Computed values

Within r²SCAN, γ-TiH (space group P42/mmc) is found to have a ρ_calc of 4.08 g/cc, an energy relative to competing phases of -9 meV per atom and a total density of states (TDOS) at EF of 0.44 per eV per atom.